trigonal Cd2MgS3 in #164 | PBEsol | minimum optical phonon frequency ω_min at the Γ point (imaginary modes negative): 78.79 1/cm | average κL at 300 K: 2.138 W/(m K) | lattice contribution to the thermal conductivity normal to the c axis at 300 K: 2.199 W/(m K) | κL along the c axis at 300 K: 2.017 W/(m K) | isotropic average of the lattice thermal conductivity tensor at 300 K in the absence of isotopic disorder: 2.146 W/(m K)
LaFe12O19 in Cmcm | r2SCAN+U | Fe–O nearest-neighbor distance: 1.87 Å | La–O nearest-neighbor distance: 2.59 Å
cubic lithium tetracyanoborate (LiBC4N4) in #215, (100) facet | r2SCAN | surface energy per unit area: 0.30 J/m2
Ga3BAs4 in P3m1 | LDA | ΔEf: -0.09 eV/atom
Sr2Sb2O2Se3 in C2/m, Li on Sr's site, in the growth that favours it most | r2SCAN with HSE06 band edges (remark: By its imaginary polar vibration the perfect crystal would distort at 0 K, and these numbers are for the undistorted form) | energy of defect formation with the Fermi level at the gap centre: -0.17 eV
GaSnON in Pca21 | r2SCAN+rVV10 | electron effective mass along a: 0.43 m_e | electron effective mass me* along the b direction: 1.1 m_e | electron effective mass along c: 1.2 m_e
monoclinic Zn3CuIr in #12 | r2SCAN | average volume per atom: 13.3 A^3/atom
tetragonal In3Pt4La2Si in #115 | r2SCAN | mean Bader effective charge QB of La: 1.67 e | mean Bader effective charge QB of Pt: -1.30 e | mean Bader effective charge QB of In: 0.51 e | mean Bader effective charge QB of Si: 0.33 e